First-principles data

Crystal & Space group & Functional & Result \\
\hline
NaAgBr2 & P4/mmm & DFT (PBEsol) & unit-cell volume (Z = 1) 95.93 Å³ \\
CsLiZnO$_{2}$ & I$\bar{4}$m2 & PBEsol+U & unit-cell volume (Z = 2) 145.6 Å³ \\